Calculated properties

- VGeO4 (Cmmm): PET-OMat-S (machine-learned potential) unit cell volume (12 atoms) 120.5 Å³, volume per atom 10.04 Å³
- CuAu-ordered copper aluminium diselenide (P-4m2): r2SCAN+D3(BJ)-ATM unit cell volume (Z = 1) 85.64 Å³, volume per atom 21.41 Å³
- PtTeCl2 (P21/m): rVV10 unit cell volume 208.8 Å³, number of atoms in the cell 8, volume per atom 26.10 Å³
- Zn3ZrO5 (Cmcm): r2SCAN unit cell volume (Z = 4) 370.1 Å³, volume per atom 10.28 Å³
- AlIBr4 (C2/c): rev-vdW-DF2 unit cell volume (24 atoms) 782.9 Å³
- delafossite LaCuO2 (R-3m): r2SCAN0 unit cell volume (hexagonal axes, Z = 3) 215.6 Å³
- Be2Cu (Fd-3m): r2SCAN unit cell volume 211.9 Å³, number of formula units Z 8
- NaSr2(SO4)2(OH) (P3121): r2SCAN unit cell volume (Z = 3) 583.6 Å³
- RhIn3 (P42/mnm): r2SCAN unit cell volume (Z = 4) 355.0 Å³
- RhPdGe (F-43m): r2SCAN unit cell volume 189.6 Å³, number of atoms in the cell 12
- Hf3Pb (Pm-3m): PBEsol unit cell volume 85.77 Å³, number of atoms in the cell 4
- lanthanum oxyselenide (P21/m): PBE unit cell volume 222.7 Å³, number of atoms in the cell 10
- ordered MgSe0.5Te0.5 (P3m1): SevenNet-0 (machine-learned potential) unit cell volume 121.9 Å³, number of atoms in the cell 4
- MnFe3Pd3Ni (Pmm2): SevenNet-l3i5 (machine-learned potential) unit cell volume 104.7 Å³, number of atoms in the cell 8, volume per atom 13.09 Å³
- KBaP7 (P21/m): r2SCAN+rVV10 unit cell volume 508.9 Å³, number of formula units Z 2, volume per atom 28.27 Å³
- Zr2N2O (Cc): PBE unit cell volume (20 atoms) 261.4 Å³, volume per atom 13.07 Å³